{"formula": "BaCu2O4", "sg": "Cmmm, #65", "xc": "r2SCAN+rVV10", "cell volume V [Å³]": 214.5, "number of atoms in the cell": 14, "volume per atom [Å³]": 15.32}
{"formula": "CaHf3N4", "sg": "R-3m, #166", "xc": "r2SCAN", "unit-cell volume (hexagonal axes) [Å³]": 293.0, "number of formula units Z": 3}
{"formula": "SrCuMgF6", "sg": "P-31c", "xc": "r2SCAN", "conventional cell volume [Å³]": 249.3, "number of formula units Z": 2}
{"formula": "Sc3SeI7", "sg": "P3m1", "xc": "r2SCAN+rVV10", "cell volume (Z = 1) [Å³]": 387.3}